In5As3Se3 (Cm) was studied in r²SCAN+rVV10, where its formation energy equals -0.50 eV per atom.
Electrons in Ca5Al2Sb6 (Pbam) was studied in r²SCAN with spin–orbit coupling (remark: The undoped crystal's own electrons and holes change the coefficient by 10 μV/K or more up to 10¹⁹ per cm³ at 600 K and up to 10²⁰ at 900 K, and the second set's often at heavier doping and lower temperature too. Those values, of which some even have their sign reversed, hang on the gap, and on giving electrons and holes the same relaxation time. r2SCAN usually makes a gap too narrow. HSE06 gives these bands a gap of 0.55 eV), where its Seebeck coefficient at 900 K (doping 1e+18 per cm³) equals 24 μV/K, its Seebeck coefficient at 900 K (doping 1e+19 per cm³) equals -42 μV/K, its Seebeck coefficient at 900 K (doping 1e+20 per cm³) equals -184 μV/K and its Seebeck coefficient at 900 K (doping 1e+21 per cm³) equals -53 μV/K.
Within HSE, the (110) surface of Ca3AsBr3 (Pm-3m) (ending in half a plane of Ca2Br2 over CaAsBr, from the bulk band edges) is found to have a surface ionization energy of 3.76 eV.
Within r²SCAN, orthorhombic Ba₂Au₃P (Pmm2) is found to have a wavelength (dip in reflectance) of 620 nm and a reflectance (dip in reflectance) of 34 %.
Within r²SCAN+rVV10, the (10-1) surface of C12H12Br2N2Zn (P-1) (ending in Br (out of H2Br2) over H (out of CH), H, ZnBr (out of ZnCBr), C (out of C2H), half a plane of C2H2, N, CH (out of C2H), N, C (out of ZnCBr), C (out of CH), CH3, CH, C, C2H, CH2, C, H2Br (out of H2Br2) and C, from the bulk band edges) is found to have a surface electron affinity of 4.52 eV.
Within r²SCAN, Ni3Be2 (I4/mmm) is found to have a volume of 9.0 Å³ per atom.
Within rev-vdW-DF2, rhombohedral SnS₂ (R3̄m) ((101̄0) in-plane biaxial strain of +1.5%) is found to have an energy relative to the unstrained cell of 2.205 meV/atom and a mean in-plane stress, positive in tension of 1.085 GPa.
The (100) surface plane of monoclinic Bi₃Sb₂Te₂ (C2/m) (7.2 Å slab) was studied in LDA, where its density of states within about 0.2 eV of the Fermi level equals 0.567 states/eV per atom.
Within r²SCAN, crystalline Zr3ScN4 on amorphous ZrO2 with 2 O/nm² between them (remark: a learned potential made the glass) is found to have a work function of the parted electrode of 4.653 eV and a unrelaxed work of separation of 4.246 J/m².
glassy Si₀.₇₅Al₀.₂₅O₀.₇₃N₀.₇₆ was studied in r²SCAN+rVV10 (remark: a learned potential made the glass), where its electronic dielectric constant equals 3.24 and its static dielectric constant equals 7.15.
Within r²SCAN, Ca2RhRuO6 (P21/c) is found to have an effective density of valence states at 300 K of 2.1e+20 per cm³, a distance to the next valence band of its spin of 0.00 eV and a distance to the valence top of the other spin of 0.01 eV.
orthorhombic Sr₃LaMnCrO₈ (Amm2) was studied in r²SCAN+U, where its electron density of states mass equals 1.3 m_e, its effective density of conduction states at 300 K equals 3.8e+19 per cm³, its distance to the next conduction band of its spin equals 0.26 eV, its distance to the conduction bottom of the other spin equals 0.66 eV, its hole mass equals 3.0 m_e and its hole density of states mass equals 3.6 m_e.
cubic CaZrF₆ (Fm3̄m) was studied in HSE, where its computed least direct gap equals 9.25 eV.
tetragonal Ti₃MnRu₄ (P4/mmm) was studied in r²SCAN, where its shear modulus equals 109 GPa, its Young's modulus equals 280 GPa, its Poisson ratio equals 0.28, its density equals 8.77 g/cm³, its hydrostatic bulk modulus equals 214 GPa and its universal anisotropy index equals 0.14.
Within r²SCAN, BaPb2O3 (Immm) (remark: without LO-TO splitting) is found to have a highest zone-center phonon frequency of 308 cm⁻¹.
Within r²SCAN, monoclinic Sc₂Zr₃Fe₂ (C2/m) (at a temperature of 600 K) (remark: metallic, and in good metals electrons carry most of the heat; the lattice part leaves out scattering by electrons, so may be too high) is found to have a lattice thermal conductivity (a) of 2.4 W/(m K), a lattice thermal conductivity (b) of 3.4 W/(m K) and a lattice thermal conductivity (c) of 2.7 W/(m K).
Within r²SCAN+rVV10, the (130) surface plane of beta-WB is found to have a work function of 4.90 eV.
orthorhombic Ho(SO₄)F (Pnma) was studied in r²SCAN, where its electron density of states mass equals 2.2 m_e, its effective density of conduction states at 300 K equals 8.4e+19 per cm³ and its distance to the next conduction band equals 0.00 eV.
MgSe(100) covered by Au(100) was studied in r²SCAN+rVV10 (remark: this method failed a lab check: work of separation), where its work of separation equals 0.878 J/m².
trigonal BeNiHfS₄ (P3m1) was studied in r²SCAN+rVV10, where its density equals 4.89 g/cm³, its energy above competing phases equals 164 meV/atom, its cohesive energy equals 5.08 eV/atom and its states at Fermi level equals 0.25 per eV per atom.
NdAg2Si2 (I4/mmm) was studied in r²SCAN, where its absorption of a small sphere in water (400 to 700 nm) equals 16 μm²/μm³ and its absorption of a small sphere in water (700 to 1350 nm) equals 6.6 μm²/μm³.
Within r²SCAN, Ta2InB (P63/mmc) is found to have a bulk modulus of 169 GPa.
Pt3S4Se2 (P3m1) was studied in rev-vdW-DF2, where its lowest optical phonon at the zone centre (negative if imaginary) equals 29.52 cm⁻¹.
Within r²SCAN+rVV10, monoclinic CrNb₂S₆ (C2/m) is found to have a rms displacement at 298 K (Cr, a) of 0.098 Å, a rms displacement at 298 K (Cr, b) of 0.076 Å, a rms displacement at 298 K (Cr, c) of 0.098 Å, a rms displacement at 298 K (Nb, a) of 0.121 Å, a rms displacement at 298 K (Nb, b) of 0.090 Å and a rms displacement at 298 K (Nb, c) of 0.129 Å.
Within r²SCAN, cubic Ti₃Mn₃N (Fd3̄m) is found to have a volume of 12.9 Å³ per atom.
monoclinic Li₂CdSiTe₄ (C2/m) was studied in HSE06+D3, where its computed least direct gap equals 0.90 eV, its computed band gap with spin-orbit coupling equals 0.51 eV, its density equals 5.27 g/cm³ and its energy above competing phases equals 121 meV/atom.
monoclinic HfTe₅ (Cm) was studied in r²SCAN+rVV10, where its mean Bader charge (Hf) equals 1.74 e and its mean Bader charge (Te) equals -0.35 e.
tetragonal ScIn₂Al (P4/mmm) was studied in r²SCAN, where its elastic constant (C11) equals 133 GPa, its elastic constant (C12) equals 42.2 GPa, its elastic constant (C13) equals 43.8 GPa, its elastic constant (C33) equals 132 GPa, its elastic constant (C44) equals 37.5 GPa and its elastic constant (C66) equals 36.8 GPa.
Within r²SCAN+rVV10, orthorhombic HgBeTe₂ (Pna2₁) is found to have a net magnetic moment of 0.00 μB per atom.
HfZrTiNi2Pd2As4 (Pm) was studied in r²SCAN, where its states at the Fermi level per eV per atom of its element (Hf 5d) equals 0.17, its states at the Fermi level per eV per atom of its element (Zr 4d) equals 0.20, its states at the Fermi level per eV per atom of its element (Ti 3d) equals 0.34, its states at the Fermi level per eV per atom of its element (Ni 3d) equals 0.14, its states at the Fermi level per eV per atom of its element (Pd 4d) equals 0.070 and its states at the Fermi level per eV per atom of its element (As 4s) equals 0.004.
Within GGA-PBEsol, Ga2Al3As4Bi (R3m) is found to have a shear modulus (Hill average) of 32.88 GPa, a Young's modulus (Hill average) of 83.84 GPa, an elastic constant C11 of 111.1 GPa, an elastic constant C12 of 41.98 GPa, an elastic constant C13 of 32.17 GPa and an elastic constant C33 of 124.0 GPa.
CuAu-ordered Al₀.₅Ga₀.₅N was studied in GGA-PBEsol (remark: without LO-TO splitting), where its highest zone-center phonon frequency equals 687 cm⁻¹.